[DFT (r2SCAN)] tetragonal Ca2Au2Pb [P4/mbm, No. 127]: unit cell volume (Z = 2) = 249.0 Å³
[rVV10] trigonal Sn2ZrS3Te3 [P3m1, No. 156]: volume of the conventional unit cell = 252.3 Å³, number of atoms in the cell = 9, volume per atom = 28.04 Å³
[PET-MAD-S 1.6 (machine-learned potential)] GeBi2Se2Te2 [R3m]: cell volume (hexagonal axes) = 607.0 Å³, number of formula units Z = 3, volume per atom = 28.90 Å³
[HISS] monoclinic InGaSb2 [Cm, No. 8]: volume of the unit cell = 750.1 Å³, number of formula units Z = 6
[PET-MAD-S 1.6 (machine-learned potential)] chalcopyrite AgInSe2 [I-42d]: unit cell volume = 447.9 Å³, number of formula units Z = 4, volume per atom = 27.99 Å³
[r²SCAN+rVV10] monoclinic AuNpI6 [C2/m, No. 12]: cell volume V = 636.3 Å³, number of formula units Z = 2
[PET-OMat-S+D3(BJ) (machine-learned potential)] trigonal scandium oxysulfide [P-3m1, No. 164]: volume of the conventional unit cell (Z = 1) = 67.05 Å³
[PET-OMAD-S+D3(BJ) (machine-learned potential)] hexagonal HgZnS2 [P63mc, No. 186]: unit-cell volume = 342.8 Å³, number of formula units Z = 4
[DFT (r2SCAN)] tetragonal Ni12Al3Sn [P4/mmm, No. 123]: unit-cell volume = 181.9 Å³, number of atoms in the cell = 16
[DFT (r2SCAN)] hexagonal Al4Mo5ReN12 [P-62m, No. 189]: unit cell volume (66 atoms) = 638.2 Å³
[DFT (PBE)] cubic lithium tantalate [Pm-3m, No. 221]: unit-cell volume = 62.10 Å³, number of formula units Z = 1
[DFT (r2SCAN)] tetragonal barium lutetium tantalate [I4/mmm, No. 139]: conventional cell volume = 590.8 Å³, number of atoms in the cell = 40, volume per atom = 14.77 Å³
[DFT (PBEsol)] trigonal AlBP2 [P3m1, No. 156]: unit-cell volume (Z = 1) = 63.14 Å³, volume per atom = 15.78 Å³
[DFT (PBEsol)] rhombohedral MgScInSiO6 [R3, No. 146]: unit cell volume (hexagonal axes, Z = 3) = 305.4 Å³, volume per atom = 10.18 Å³
[DFT (r2SCAN)] monoclinic FrCdI3 [C2/m, No. 12]: volume of the unit cell = 995.2 Å³, number of formula units Z = 4
[DFT (r2SCAN)] BaLa2BeO5 [P21/c]: volume of the conventional unit cell (Z = 4) = 507.2 Å³, volume per atom = 14.09 Å³